DFT results

Task: estimate the DFT (r2SCAN) result for Ag2MgSiS4 (I-4) (remark: signs depend on the cell's orientation).
Answer: SHG coefficient d14 3.92 pm/V and SHG coefficient d31 -2.27 pm/V

Q: What does DFT (r2SCAN) give for TlSr₂Al₂F₁₁ (I4/mmm)?
A: The F 2p PDOS per atom integrated over occupied states is 5.7 and the occupied F 2p band centre relative to the VBM is -2.66 eV.

Q: What does r2SCAN+rVV10 give for CsSc₂Br₆ (C2/m)?
A: The average Bader volume of Cs is 39.2 Å^3, the average Bader volume of Sc is 11.3 Å^3 and the average Bader volume of Br is 38.5 Å^3.

Task: estimate the DFT (r2SCAN) result for HfTiZn (P4/mmm).
Answer: density of states at the Fermi energy 0.83 per eV per atom